Computed values

| Compound | Space group | Method | Result |
|---|---|---|---|
| Hf₃Zr₂TiCu₆ | No. 35 | r2SCAN meta-GGA | volume of the unit cell (24 atoms) 395.5 Å³ |
| Y₃CuSnS₇ | No. 173 | r2SCANh | unit cell volume (Z = 2) 512.2 Å³ |